Calculated properties

NbTiSi2P2 in P4mm; r²SCAN; unsigned quadrupole coupling constant (QCC) of Nb: 24.7 MHz; highest ν_NQR(Nb): 4.12 MHz; Si-site V_zz: -3.52 ×10²¹ V/m²; silicon electric field gradient (EFG) asymmetry parameter: 0.12
AuPd2Rh in R-3m; r²SCAN; Rh-site V_zz: 1.62 ×10²¹ V/m²; rhodium electric field gradient (EFG) asymmetry parameter: 0.00; Pd-site V_zz: 2.05 ×10²¹ V/m²; palladium electric field gradient (EFG) asymmetry parameter: 0.00; unsigned quadrupole coupling constant (QCC) of Pd: 32.7 MHz; highest ν_NQR(Pd): 9.82 MHz
rhombohedral Sb2Se3 in R-3m, (0001) surface, ending in Se over Sb; r2SCAN+rVV10; surface relaxation Δz of the outer Se atoms (relative to the slab center, outward positive): -0.01 angstrom
Rb2LiLaB2O6 in P21/c; r²SCAN; electron density-of-states effective mass: 0.60 mₑ; effective density of states at the conduction band edge at 300 K: 1.2e+19 cm^-3; energy separation to the next conduction band: 0.56 eV; hole effective mass: 3.8 mₑ; DOS effective mass m*_DOS (holes): 4.4 mₑ; effective valence band density of states (300 K): 2.3e+20 cm^-3